DFT results

- Tl2Cu(CO3)2 (P21/c): r2SCAN dE_g/dP -20.3 meV/GPa, calculated volumetric deformation potential of the energy gap 0.54 eV, calculated dE_g^dir/d ln V 0.53 eV, fractional change in magnetic moment per fractional change in volume 0.00, bulk modulus B 26.6 GPa